## UNd$_{2}$Sr$_{3}$As$_{6}$ (C2/m)
r2SCAN+rVV10 results
valence-band hole effective mass at an angle of 4° to the reciprocal axis a*: 0.69 mₑ
hole effective mass along [010]: 1.5 mₑ
hole mass 4° off the c-axis: 1.8 mₑ

## NpRb$_{2}$Br$_{2}$Cl$_{4}$ (I4/mmm)
r2SCAN+rVV10 results
in-plane (ab) hole effective mass: 28 mₑ

## Rb$_{3}$KC$_{2}$O$_{6}$ (P$\bar{3}$m1)
DFT-r2SCAN results
in-plane (ab) hole effective mass: 3.6 mₑ

## SnCdAg$_{2}$Te$_{4}$ (I$\bar{4}$2m)
r2SCAN+rVV10 results
in-plane (ab) hole effective mass: 0.42 mₑ
hole effective mass along the c axis: 0.47 mₑ

## Sn$_{2}$InAgBr$_{6}$ (R3)
r2SCAN+rVV10 results
in-plane (ab) hole effective mass: 0.52 mₑ
hole effective mass along the c axis: 0.45 mₑ

## AuAc$_{2}$P$_{2}$O (C2/m)
DFT-r2SCAN results
hole effective mass along [010]: 0.16 mₑ
hole mass 15° off the a-axis: 0.55 mₑ
hole effective mass at 15° from the normal to the ab plane: 3.6 mₑ

## CsCmPo2 (R-3m)
r2SCAN+rVV10 results
in-plane (ab) hole effective mass: 0.41 mₑ
hole effective mass along the c axis: 2.8 mₑ

## Nb$_{3}$MgO$_{8}$ (Cm)
DFT-r2SCAN results
hole effective mass along [010]: 0.76 mₑ
m*$_{h}$,a: 0.77 mₑ

## PaFrF$_{6}$ (R$\bar{3}$)
DFT-r2SCAN results
in-plane (ab) hole effective mass: 2.5 mₑ
hole effective mass along the c axis: 6.4 mₑ

## Ca$_{3}$SrBa$_{2}$Te$_{6}$ (C2/m)
r2SCAN+rVV10 results
hole effective mass m$_{h}$* at 26° to the [10$\bar{1}$] axis: 0.51 mₑ
hole effective mass along [010]: 0.68 mₑ
hole effective mass m$_{h}$* at 16° to the [101] axis: 0.69 mₑ

## Fr$_{3}$VCl$_{6}$·4H$_{2}$O (Immm)
r2SCAN+U results
hole effective mass along [010]: 7.2 mₑ
m*$_{h}$,a: 12 mₑ

## Pb3Se2I2 (C2/m)
r2SCAN+rVV10 results
hole effective mass along [010]: 0.21 mₑ
hole effective mass perpendicular to the bc plane: 0.79 mₑ
hole effective mass along the c axis: 1.1 mₑ

## LaTeO$_{4}$Cl (C2/m)
DFT-r2SCAN results
hole effective mass along the c axis: 0.74 mₑ

## BaO (P63/mmc)
DFT-r2SCAN results
in-plane (ab) hole effective mass: 3.9 mₑ
hole effective mass along the c axis: 5.3 mₑ

## MnMg$_{5}$O$_{6}$ (C2/m)
r2SCAN+U results
hole effective mass along [010]: 7.5 mₑ
hole mass 7° off the a-axis: 40 mₑ

## TiLiKF$_{6}$ (P312)
DFT-r2SCAN results
in-plane (ab) hole effective mass: 41 mₑ
hole effective mass along the c axis: 32 mₑ